Calculated properties

| compound | space group | method | cell volume V [Å³] | number of formula units Z |
|---|---|---|---|---|
| trigonal HfSn4S4Se6 | #156 | SevenNet-0+D3(BJ) (machine-learned potential) | 357.2 | 1 |